| Formula | Symmetry | Method | Result |
|---|---|---|---|
| antifluorite Rb2Se | - | DFT (PBEsol) | cell volume (Z = 4) 502.3 Å³; volume per atom 41.86 Å³ |
| rhombohedral K5CuSb2 | R-3m | DFT (r2SCAN) | cell volume (hexagonal axes) 858.8 Å³; number of atoms in the cell 24 |
| Na2CuSbS4 | I-42m | DFT (r2SCAN) | cell volume 388.3 Å³; number of formula units Z 2 |
| tetragonal AgMg2BO4 | I-42m | DFT (r2SCAN) | cell volume 167.4 Å³; number of formula units Z 2 |
| trigonal NbSn3S2Se6 | P3m1 | r2SCAN+D3(BJ)+SOC | cell volume (Z = 1) 287.3 Å³ |
| orthorhombic Pd3SnGeSb | Pnma | DFT (r2SCAN) | cell volume (Z = 4) 452.9 Å³ |
| Ta | Im-3m | WC | cell volume (2 atoms) 35.50 Å³ |
| tetragonal Sc4IrZn3 | P4/mmm | DFT (r2SCAN) | cell volume 143.4 Å³; number of atoms in the cell 8; volume per atom 17.93 Å³ |
| trigonal NiAuIn2 | P-3m1 | PET-OMat-S (machine-learned potential) | cell volume (4 atoms) 81.70 Å³ |
| cubic CdSe | F-43m | RPBE | cell volume 244.6 Å³; number of formula units Z 4; volume per atom 30.57 Å³ |
| tetragonal Ti2NbIr | P42/mmc | DFT (PBEsol) | cell volume (8 atoms) 125.8 Å³ |
| CsNaS2 | Imm2 | DFT (PBEsol) | cell volume (8 atoms) 283.6 Å³; volume per atom 35.45 Å³ |
| orthorhombic Y6MgZn2 | Immm | DFT (r2SCAN) | cell volume (Z = 4) 1006 Å³ |
| AuCu3-type TmPt3 | - | MACE-MPA-0 (a learned potential that was trained on PBE), at its own relaxed structure and not DFT's | cell volume (4 atoms) 69.16 Å³; volume per atom 17.29 Å³ |
| rock-salt HfC | Fm-3m | PET-OMat-S (machine-learned potential) | cell volume (8 atoms) 100.2 Å³ |
| trigonal In3GaN4 | P3m1 | WC | cell volume 116.2 Å³; number of formula units Z 1 |